{"formula": "Sn0.857Mo0.143S2", "sg": "P-3m1", "case": "random solid solution", "xc": "r²SCAN+rVV10", "mean atomic volume [Å³/atom]": 22.7}